DFT results

DFT-PBE predicts that C15 Co2Zr [Fd-3m] has a modulus of elasticity in shear of 76.2 GPa and an elastic modulus (E) of 197 GPa.

DFT-r2SCAN gives ThPbRb2F8 [Pm] a magnetic moment per atom of 0.00 μB/atom.

DFT-PBE predicts that TaSeS [P-6m2] (remark: doubtful) has a mean density of states in a window of roughly ±0.4 eV centred on EF of 0.628 states/eV per atom.

DFT-r2SCAN predicts that TiNbCN [P3m1] (constrained to the NbMoCN lattice) has a mean density of states in a window of roughly ±0.2 eV centred on EF of 0.526 states/eV per atom, an avg. Fermi velocity vF of 3.154 10⁵ m/s, an unscreened plasma energy averaged over polarisation directions of 4.155 eV, an in-plane Drude plasma frequency of 4.562 eV, a ħω_p,c of 3.189 eV and a directionally averaged resistivity–mean free path product of 10.86 10⁻¹⁶ Ω m².

DFT-PBEsol gives Mo3Ta2 [R-3m] a mean density of states in a window of roughly ±0.2 eV centred on EF of 0.481 states/eV per atom, a Voigt–Reuss–Hill shear modulus of 104.2 GPa, a Hill Young's modulus EH of 274.9 GPa, an elastic stiffness constant C11 of 390.8 GPa, an elastic stiffness constant C12 of 177.0 GPa and an elastic stiffness constant C13 of 198.9 GPa.

rev-vdW-DF2 predicts that a 2D sheet of 3R graphite (C) (1-layer) has an energy of cleavage of 0.36 J/m^2.

DFT-r2SCAN gives ZnOHI [Cc] a high-frequency dielectric constant ε∞ of 3.35.

DFT-HSE06 gives LiBaF3 [Pm-3m] a computed Eg^dir of 8.78 eV. Measurements on it find a band gap of 9.8 eV.

DFT-r2SCAN predicts that rocksalt ErS (remark: 4f moments left out) has a magnetic moment per atom of 0.00 μB/atom.

DFT (LDA) gives the neutral Zr vacancy in CuZrSiP [P4/nmm] (cell size N_atoms = 32) a mean density of states in a window of roughly ±0.4 eV centred on EF of 0.259 states/eV per atom.

MACE-MPA-0 (machine-learned potential) predicts that Sr2ZrRuO6 [I4/m] has a frequency of the lowest Γ-point optical mode (negative values denote imaginary frequencies) of -44.44 1/cm.

DFT-PBEsol predicts that TiN has a K0 of 302 GPa. Measurements on it find a bulk modulus of 318 GPa (rock-salt).